BeCdSi₂P₄ in #82 / GGA-PBEsol / unit cell volume 297.8 Å³ / number of atoms in the cell 16
barium lutetium selenide (Ba₃Lu₂Se₆) in #139 / r2SCAN+D3(BJ)-ATM / unit cell volume (Z = 2) 717.4 Å³